Simulation summary

We ran DFT (r2SCAN) on Sn4S7O (P1) and found that its formation energy is -0.52 eV/atom. When C15 ZrCo2 is calculated with DFT (r2SCAN), the interband ε2 (0.5 eV) is 53, the interband ε2 (0.75 eV) is 56, the interband ε2 (1 eV) is 51, the interband ε2 (1.25 eV) is 48, the interband ε2 (1.5 eV) is 37 and the interband ε2 (2 eV) is 30. We ran r2SCAN+U on monoclinic Sr2LaMoO6 (P2_1/c) and found that its shear modulus is 53.0 GPa, its Young's modulus is 140 GPa, its Poisson ratio is 0.32, its density is 5.64 g/cm³, its hydrostatic bulk modulus is 128 GPa and its universal anisotropy index is 0.51. We ran DFT (r2SCAN) on monoclinic aluminum niobate and found that its depth of the self-trapped electron's level is 1.20 eV and its electron self-trapping energy is 0.38 eV. We ran DFT (r2SCAN) on cubic MnIrPd6 (Fm-3m) and found that its states at the Fermi level is 1.09 per eV per atom. We ran evGW@r2SCAN on RbGaAsH (P3m1) (on the lattice of RbAlAsH) and found that its calculated band gap is 2.24 eV. We ran r2SCAN+U on orthorhombic FeAl2TeO8 (Cmmm) and found that its energy above hull is 90 meV/atom, its density is 5.33 g/cm³ and its formation energy with spin-orbit coupling is -2.118 eV/atom. We ran DFT (r2SCAN) on YRu4Sn6 (I-42m) and found that its highest phonon frequency is 274 cm-1, its mean phonon frequency is 146 cm-1, its Debye temperature of the mean phonon frequency is 280 K, its widest phonon gap is 0 cm-1, its zero point energy is 27.1 meV/atom and its isochoric specific heat at 298 K is 0.217 J/(g K). When the point defect F_{Te} in rhombohedral ordered ZnTe0.25Se0.75 (R3m) is calculated with DD-RSH-CAM, the transition level above valence band (+1/-1) is 1.37 eV and the transition level below conduction band (+1/-1) is 0.63 eV. When trigonal ordered Ba0.5Sr0.5AgP (P-3m1) (T/K = 300) is calculated with r2SCAN+rVV10, the lattice thermal conductivity (a) is 4.4 W/(m K), the lattice thermal conductivity (b) is 4.4 W/(m K) and the lattice thermal conductivity (c) is 3.0 W/(m K). We ran DFT (r2SCAN) on tetragonal Sr4LaAg5 (P4/mmm) and found that its resistivity times mean free path along worst axis is 18.1 ×10⁻¹⁶ Ω m². We ran r2SCAN with spin–orbit coupling on triclinic SiAsS (P-1) and found that its undoped conductivity over relaxation time (best conducting, 900 K) is 0.0012 ×10¹⁸ per Ω m s, its undoped conductivity over relaxation time (second, 900 K) is 0.00073 ×10¹⁸ per Ω m s and its undoped conductivity over relaxation time (third, 900 K) is 0.00061 ×10¹⁸ per Ω m s. We ran DFT (r2SCAN) on orthorhombic LaMg5Pd2 (Immm) and found that its absorption of a small sphere in water (400 to 700 nm) is 28 μm²/μm³ and its absorption of a small sphere in water (700 to 1350 nm) is 3.4 μm²/μm³. We ran DFT (r2SCAN) on K5PaO5 (C2/m) and found that its formation energy is -2.28 eV/atom. We ran r2SCAN+rVV10 on the MgGeN2(010)/hexagonal GaN(11-20) interface and found that its work of separation is 4.06 J/m², its shortest distance across is 1.89 Å and its interface dipole is -0.725 eV. We ran r2SCAN with HSE06 band edges on TaSi2 in contact with Si(111), with interfacial Ti (remark: this method failed its lab check) and found that its electron barrier is 0.48 eV and its hole barrier is 0.63 eV. We ran DFT (r2SCAN) on ErCr2Si2 (I4/mmm) and found that its permittivity at 633 nm (ε1) is 11 and its permittivity at 633 nm (ε2) is 28. We ran DFT (r2SCAN) on TaPt3 in contact with AlN(000-1) and found that its interface energy is 2.25 J/m². When La3CuO2S3 (Pnma) is calculated with HSEsol, the formation energy is -2.66 eV/atom. When holes in monoclinic antimony selenide (C2/m) is calculated with HSE06 with spin–orbit coupling, the Seebeck coefficient at 600 K (doping 1e+18 per cm³) is 609 μV/K, the Seebeck coefficient at 600 K (doping 1e+19 per cm³) is 416 μV/K, the Seebeck coefficient at 600 K (doping 1e+20 per cm³) is 236 μV/K and the Seebeck coefficient at 600 K (doping 1e+21 per cm³) is 104 μV/K. When rhombohedral Sr2CaTeO6 (R-3) is calculated with DFT (r2SCAN) (remark: without LO-TO splitting), the highest zone-center phonon is 746 cm-1. We ran r2SCAN with spin–orbit coupling on holes in cubic zinc disulfide (Pa-3) and found that its Seebeck coefficient at 900 K (doping 1e+18 per cm³) is 689 μV/K, its Seebeck coefficient at 900 K (doping 1e+19 per cm³) is 491 μV/K, its Seebeck coefficient at 900 K (doping 1e+20 per cm³) is 295 μV/K and its Seebeck coefficient at 900 K (doping 1e+21 per cm³) is 121 μV/K. We ran r2SCAN, from the optical spectrum on Li2PtIn (P63/mmc) and found that its plasma energy of the free electrons is 6.48 eV. We ran r2SCAN+rVV10 with HSE06 band edges on the BeO(10-10)/TlF(100) heterojunction and found that its valence offset (film less substrate) is -2.40 eV and its conduction offset (film less substrate) is 3.70 eV.